Computed values

Rh3SbTe in Pmc21, no. 26 | r2SCAN meta-GGA | density of states at the Fermi energy: 0.51 per eV per atom
zirconium(IV) telluride in C2/m, no. 12 | r2SCAN+rVV10 | density of states at the Fermi energy: 0.081 per eV per atom
LaBa3S4 in Cmmm, no. 65 | r2SCAN+rVV10 | density of states at the Fermi energy: 0.26 per eV per atom
Sr3Pd4Sn4 in Immm | r2SCAN meta-GGA | density of states at the Fermi energy: 0.46 per eV per atom